First-principles data

* CaReN<sub>2</sub> (P4/mmm): DFT-r2SCAN heat of formation -0.81 eV atom⁻¹
* In<sub>2</sub>ZrNb<sub>2</sub>S<sub>6</sub> (R32): r2SCAN+rVV10 N(E<sub>F</sub>) 0.44 per eV per atom
* Pd<sub>12</sub>Au<sub>6</sub>In (R-3): DFT-r2SCAN ⟨q<sub>Bader</sub>⟩(Pd) -0.02 e, ⟨q<sub>Bader</sub>⟩(Au) -0.11 e, ⟨q<sub>Bader</sub>⟩(In) 0.89 e
* α-Bi2O3 (P21/c), holes: HSE06+SOC peak τ-scaled power factor σS²/τ at 300 K 8.0 ×10¹⁰ W/(m K² s), peak τ-scaled power factor σS²/τ at 600 K 20 ×10¹⁰ W/(m K² s), peak τ-scaled power factor σS²/τ at 900 K 28 ×10¹⁰ W/(m K² s)
* PbAcO<sub>2</sub>Br (I4mm): r2SCAN+rVV10 Pb 6s PDOS per atom integrated over occupied states 1.7, DOS-weighted average of E − E<sub>VBM</sub> over occupied Pb 6s states -5.30 eV, Pb 6p PDOS per atom integrated over occupied states 1.1, DOS-weighted average of E − E<sub>VBM</sub> over occupied Pb 6p states -2.30 eV, Ac 6d PDOS per atom integrated over occupied states 1.2, DOS-weighted average of E − E<sub>VBM</sub> over occupied Ac 6d states -2.37 eV
* Y3CuO6 (P-1), C on O's site, site 2i at 0.15 0.29 0.39: r2SCAN with HSE06 band edges (remark: further charges may be stable) trap level E<sub>t</sub> − E<sub>v</sub> (4+/+) 1.76 eV
* Cd<sub>2</sub>Zn<sub>3</sub>O<sub>5</sub> (R3m): mBJ calculated electronic band gap 1.70 eV; vs lab value: Cd0.4Zn0.6O (alloy, wurtzite, P63mc): optical gap 2.95 eV (direct, electrodeposited polycrystalline film, optical transmission)
* (110) KHfO<sub>3</sub> surface (C2/c), 7.7 Å slab: DFT-r2SCAN surface ionization potential 4.35 eV